Crystal	Symmetry	Theory	vib. entropy (50 K) [J/(mol K)]	vib. entropy (100 K) [J/(mol K)]	vib. entropy (200 K) [J/(mol K)]	vib. entropy (298 K) [J/(mol K)]	vib. entropy (600 K) [J/(mol K)]	vib. entropy (1000 K) [J/(mol K)]	experimental value
cotunnite-type SnCl2	Pnma	r2SCAN+rVV10	24.9	56.7	101.4	129.6	180.9	219.0	standard entropy = 31 cal/(mol K) (298 K)